Simulation summary

Formula; Case; Theory; Strain energy [meV per atom]; Longitudinal stress in uniaxial tension (+) or compression (−) [GPa]
stannite InZn2CuS4; ε_[110] = +1.6%, uniaxial; r2SCAN; 1.356; 1.332